Computed values

MgHgSn<sub>2</sub>P<sub>4</sub> (No. 82), (001) face / r²SCAN+rVV10 (remark: may be polar) / surface energy σ: 0.87 J/m²
GeSe (germanium(II) selenide) (No. 44), (100) face, d<sub>slab</sub> = 11.3 Å / optB88-vdW (remark: doubtful: it includes the strain energy of another functional's geometry) / surface energy σ: 0.47 J/m²
LiCdPS<sub>4</sub> (No. 82), (301) face / r²SCAN / surface energy σ: 0.30 J/m²
Pb<sub>3</sub>SeTe<sub>2</sub> (No. 129), (100) face, d<sub>slab</sub> = 11.3 Å / r²SCAN (remark: doubtful) / surface energy σ: 0.31 J/m²
ordered YMg<sub>0.5</sub>Zn<sub>1.5</sub> (No. 164), (0001) face / r²SCAN / surface energy σ: 1.19 J/m²
Ca<sub>8</sub>Ta<sub>11</sub>SbO<sub>38</sub> (No. 3), (111) face / r²SCAN / surface energy σ: 1.00 J/m²
Ca2NBr (R-3m), (0001) surface, ending in half a plane of Br over Ca / r²SCAN / surface energy σ: 0.54 J/m²
Ti<sub>3</sub>TaO<sub>2</sub> (No. 187), (20-21) face / r²SCAN / surface energy σ: 2.19 J/m²
Ti3P-type La<sub>3</sub>Ge, (001) face / r²SCAN / surface energy σ: 0.82 J/m²
BaAs<sub>2</sub> (No. 7), (010) face / r²SCAN+rVV10 / surface energy σ: 0.67 J/m²
Y<sub>2</sub>Mn<sub>3</sub>Al (No. 166), (01-15) face / r²SCAN / surface energy σ: 1.33 J/m²
Y3Pt (Pnma), (001) surface, 6.4 Å film / r²SCAN / surface energy σ: 1.17 J/m²
MgAlVO<sub>4</sub> (No. 74), (121) face / r²SCAN (remark: may be polar) / surface energy σ: 1.72 J/m²
C15 CeNi<sub>2</sub>, (331) face, ISPIN = 1 / r²SCAN / surface energy σ: 1.45 J/m²
Nd<sub>2</sub>Al<sub>3</sub>Si (No. 191), (11-21) face / r²SCAN / surface energy σ: 1.27 J/m²
Pt<sub>4</sub>Zn (No. 87), (101) face / r²SCAN / surface energy σ: 1.79 J/m²
GaVO<sub>4</sub> (gallium orthovanadate) (No. 152), (10-10) face / r²SCAN+U (remark: perhaps lowered by a distortion) / surface energy σ: 0.84 J/m²
MoRe<sub>2</sub>B (No. 63), (010) face / r²SCAN / surface energy σ: 2.96 J/m²
CrNbO<sub>4</sub> (chromium orthoniobate) (No. 12), (010) face, CrNbO<sub>4</sub> termination above CrNbO<sub>4</sub> / r²SCAN+U / surface energy σ: 1.12 J/m²
CaMn<sub>4</sub>Fe<sub>3</sub>O<sub>12</sub> (No. 204), (110) face / r²SCAN / surface energy σ: 1.06 J/m²
SrPd<sub>3</sub>Cu<sub>2</sub> (No. 191), (11-20) face / r²SCAN+rVV10 / surface energy σ: 1.65 J/m²
MgB<sub>4</sub> (magnesium tetraboride) (No. 62), (210) face / r²SCAN+rVV10 / surface energy σ: 2.02 J/m²
La<sub>2</sub>FeAlO<sub>6</sub> (No. 87), (100) face, d<sub>slab</sub> = 5.4 Å / GGA-PBEsol (remark: not the ground state) / surface energy σ: 0.99 J/m²
Bi<sub>3</sub>Se<sub>4</sub>Br (No. 12), (001) face / r²SCAN+rVV10 / surface energy σ: 0.30 J/m²